Computed values

We ran r2SCAN+U on Ag2BiCuF8 (space group #2) and found that its calculated band gap is 0.00 eV.
When a Hf vacancy defect in HfOS (space group #198) is calculated with r2SCAN with HSE06 band edges (remark: further charges may be stable), the zero phonon line (electron capture at charge -3) is 2.07 eV, the relaxation energy (electron capture at charge -3) is 0.62 eV, the mean phonon energy (electron capture at charge -3) is 38 meV, the lower bound on the Huang Rhys factor (electron capture at charge -3) is 16.3, the classical barrier to nonradiative capture (electron capture at charge -3) is 0.85 eV and the emission peak if radiative (electron capture at charge -3) is 1.45 eV.
We ran PBEsol on BeZn3Se4 (space group #6) (+1.6% isotropic strain within the (010) plane) and found that its calculated smallest direct gap is 1.533 eV.
We ran r2SCAN on HfZn (space group #221) and found that its absorption of a small sphere in water (400 to 700 nm) is 13 μm²/μm³ and its absorption of a small sphere in water (700 to 1350 nm) is 3.8 μm²/μm³.
We ran HSE06 with spin-orbit coupling on KLaO2 (space group R-3m) and found that its band gap by HSE06 with spin-orbit coupling is 5.13 eV and its topological band gap by HSE06 is 0.00 eV.
When NH4InI3 (space group Pmm2) is calculated with r2SCAN+rVV10, the daylight through a 10 nm film is 88 %, the width of hyperbolic range is 0.27 eV and the mean interband ε2 from 800 to 2500 nm is 0.00.
When a random alloy of Y0.75Ca1.25Ru2O7 (space group Fd-3m) is calculated with r2SCAN, the formation energy is -2.18 eV per atom.
We ran r2SCAN with HSE06 band edges on a Si vacancy defect in Na2MgSi5O12 (space group #13) (Wyckoff position 2f (0.5, 0.85, 0.25)) and found that its zero phonon line (electron capture at charge -3) is 2.23 eV, its relaxation energy (electron capture at charge -3) is 1.89 eV, its mean phonon energy (electron capture at charge -3) is 69 meV and its classical barrier to nonradiative capture (electron capture at charge -3) is 0.02 eV.
When Pb replacing Cu in Cu2GeSeTe2 (space group #8) (1-in-12 replacement) is calculated with r2SCAN, the lattice constant a is 7.115 Å, the lattice constant b is 12.48 Å, the lattice constant c is 6.983 Å, the mean distance from the doped site to its 4 nearest neighbours is 3.055 Å and the change in volume per atom is 2.950 %.
When CaCoOsO6 (space group #149) is calculated with r2SCAN+U, the electrons per atom (filled shells, Co 3d) is 7.1, the band centre from the valence band top (filled shells, Co 3d) is -2.98 eV, the electrons per atom (filled shells, Os 5d) is 4.8, the band centre from the valence band top (filled shells, Os 5d) is -6.10 eV, the electrons per atom (filled shells, O 2p) is 4.9 and the band centre from the valence band top (filled shells, O 2p) is -3.99 eV.
We ran r2SCAN with HSE06 band edges on Cl replacing O in CaZnO2 (space group #33) (crystallographic site 4a located at 0.1, 0.14, 0.45) and found that its transition level above valence band (+1/0) is 3.77 eV and its transition level below conduction band (+1/0) is 0.07 eV.
We ran r2SCAN on Zn3Fe2SiS8 (space group P-4) and found that its shear modulus is 27 GPa and its Young's modulus is 67 GPa.